{"formula": "Ni₂Ge₃Si", "sg": "Aem2, orthorhombic", "xc": "DFT (PBEsol)", "unit-cell volume [Å³]": 341.5, "number of atoms in the cell": 24, "volume per atom [Å³]": 14.23}